With r2SCAN, from the Fermi surface, we obtain for TmMn4Al8 (I4/mmm, #139) an average unscreened plasma frequency of 2.61 eV.